Simulation summary

## TmMoO4F [C2/m, #12], Mo antisite on the Tm site
r²SCAN with HSE06 band edges results
remark: further charges may be stable; 4f levels left out
transition level above valence band (+3/+2): 1.46 eV
transition level below conduction band (+3/+2): 3.76 eV
transition level above valence band (+2/+1): 2.31 eV
transition level below conduction band (+2/+1): 2.90 eV
transition level above valence band (+1/0): 3.14 eV
transition level below conduction band (+1/0): 2.07 eV

## BaSnGeO5 [C2/c, #15], conduction electrons
HSE06 + SOC results
highest power factor over relaxation time (300 K): 2.4 ×10¹⁰ W/(m K² s)
highest power factor over relaxation time (600 K): 6.7 ×10¹⁰ W/(m K² s)
highest power factor over relaxation time (900 K): 12 ×10¹⁰ W/(m K² s)

## Ti2W7Fe [P4/mmm, #123]
r2SCAN meta-GGA results
remark: the magnetic order is undecided
net moment: 0.0 μB per atom

## NdCu4P2 [Pnnm]
r2SCAN meta-GGA results
states at the Fermi level: 0.19 per eV per atom

## SnTiSe2Te2 [P3m1, #156]
HSE06+D3(BJ) results
volume: 25 Å³ per atom

## Sr2SnO2Se2 [C2/m, #12], conduction electrons
r²SCAN + SOC results
Seebeck coefficient at 600 K (doping 1e+18 per cm³): -718 μV/K
Seebeck coefficient at 600 K (doping 1e+19 per cm³): -520 μV/K
Seebeck coefficient at 600 K (doping 1e+20 per cm³): -324 μV/K
Seebeck coefficient at 600 K (doping 1e+21 per cm³): -140 μV/K

## V5MnRu4 [P4/mmm, #123]
r2SCAN meta-GGA results
site moments (Mn): -2.54 μB

## ScIr2Ga3 [Cmcm]
r2SCAN meta-GGA results
interband ε2 (3 eV): 11
interband ε2 (5 eV): 9.7

## cubic HfN(100)/tetragonal MgF2(100)
r²SCAN+rVV10 with HSE06 band edges results
remark: this method failed a lab check: a barrier's change between two metals on one substrate
electron barrier: 1.60 eV
hole barrier: 8.03 eV

## Ba2Ca3Pd4 [P21/c, #14]
r2SCAN meta-GGA results
resistivity times mean free path along worst axis: 52.1 ×10⁻¹⁶ Ω m²

## Sr3Au3Al2 [Cmcm]
r2SCAN meta-GGA results
volume: 26 Å³ per atom

## MnTiN2 [Pnma, #62]
r2SCAN meta-GGA results
electrons per atom (filled shells, Mn 3d): 5.3
band centre from the Fermi level (filled shells, Mn 3d): -3.61 eV
electrons per atom (filled shells, Ti 3d): 2.3
band centre from the Fermi level (filled shells, Ti 3d): -4.50 eV
electrons per atom (filled shells, N 2p): 4.3
band centre from the Fermi level (filled shells, N 2p): -5.23 eV